We ran RPBE on the (111) surface of NiZnSb (space group F-43m) and found that its activation barrier E_a for dissociating gaseous NH3 on the surface, calculated with the RPBE functional is 0.78 eV, its dissociation barrier of adsorbed NH3 (RPBE) is 1.19 eV, its NH3 dissociation TS energy (RPBE) is 0.78 eV, its RPBE molecular adsorption energy of NH3 is -0.41 eV and its dissociative chemisorption energy of NH3 with fragments on neighbouring sites at the RPBE level is 0.00 eV.